According to AM05, LiYPdSi (space group F-43m) has a unit-cell volume (Z = 4) of 260.5 Å³.
According to SOGGA, monoclinic lead tin magnesium selenide (PbSnMgSe3) (space group P2_1/m) has a unit-cell volume (Z = 2) of 329.6 Å³.
According to DFT-HSE06, orthorhombic LuSeI (space group Pmmn) has a unit cell volume (Z = 2) of 230.3 Å³ and a volume per atom of 38.38 Å³.
At the r2SCAN+rVV10 level, cubic perovskite BaTiO3 shows a volume of the conventional unit cell (5 atoms) of 63.20 Å³.
According to r2SCAN+rVV10, monoclinic calcium thorium hafnium arsenide (Ca3Th2HfAs6) (space group C2/m) has a unit cell volume (24 atoms) of 616.6 Å³ and a volume per atom of 25.69 Å³.
According to DFT-r2SCAN, tetragonal Ag8Al intermetallic (space group I4/mmm) has a volume of the unit cell of 306.2 Å³ and a number of formula units Z of 2.
At the DFT-PBE level, monoclinic In2Ge2O7 shows a unit cell volume (22 atoms) of 297.3 Å³.
At the DFT-r2SCAN level, monoclinic CdAs2P2 (space group P2_1/c) shows a conventional cell volume (10 atoms) of 227.5 Å³ and a volume per atom of 22.75 Å³.
According to r2SCAN+rVV10, monoclinic Na4ICl3 (space group P2/c) has a cell volume V of 390.9 Å³, a number of formula units Z of 2 and a volume per atom of 24.43 Å³.
According to DFT-r2SCAN, ScNi2 (space group Fd-3m) has a volume of the conventional unit cell (24 atoms) of 322.3 Å³.
According to DFT-r2SCAN, monoclinic ordered Rb0.5K0.5InSbH (space group Pm) has a volume of the conventional unit cell (8 atoms) of 240.5 Å³.
According to DFT-PBEsol, rhombohedral ordered Si2.5Sn0.5C2 (space group R3m) has a unit cell volume (hexagonal axes) of 415.3 Å³ and a number of atoms in the cell of 30.
At the DFT-PBEsol level, cubic AgMgPdSn intermetallic (space group F-43m) shows a unit cell volume (Z = 4) of 279.9 Å³ and a volume per atom of 17.49 Å³.
According to rev-vdW-DF2, AuAlS2 (space group P4/mmm) has a volume of the conventional unit cell (4 atoms) of 69.98 Å³ and a volume per atom of 17.49 Å³.
At the DFT-HSE06 level, tetragonal SrHfO3 (space group I4/mcm) shows a unit cell volume (20 atoms) of 271.1 Å³.
At the PET-MAD-S 1.6 (machine-learned potential) level, tetragonal SrRuPF (space group P4/nmm) shows a volume of the unit cell (Z = 2) of 139.6 Å³.
At the rVV10 level, rhombohedral PbSiCTe (space group R3m) shows a cell volume (hexagonal axes, Z = 3) of 328.3 Å³.
At the PET-MAD-S 1.6 (machine-learned potential) level, orthorhombic TaTeS3 (space group Ama2) shows a cell volume V of 553.4 Å³ and a number of formula units Z of 4.
At the optB86b-vdW level, monoclinic gold sulfide (AuS) (space group C2/m) shows a unit cell volume of 340.3 Å³ and a number of formula units Z of 8.
According to DFT-HSE06, hexagonal CaRh3SiGe (space group P-6m2) has a volume of the unit cell of 99.01 Å³, a number of atoms in the cell of 6 and a volume per atom of 16.50 Å³.
According to DFT (LDA), Mg2SiS4 (space group I-42m) has a unit cell volume of 310.1 Å³ and a number of atoms in the cell of 14.
At the DFT-HSE06 level, monoclinic hafnium zirconium boride (HfZr2B2) (space group C2/m) shows a volume of the conventional unit cell of 168.5 Å³ and a number of formula units Z of 2.
At the SCAN+rVV10 level, monoclinic Si2SeS3 (space group P2_1) shows a cell volume V of 287.8 Å³ and a number of formula units Z of 2.
At the DFT-r2SCAN level, RbAgTiF6 (space group P312) shows a unit-cell volume (9 atoms) of 168.7 Å³.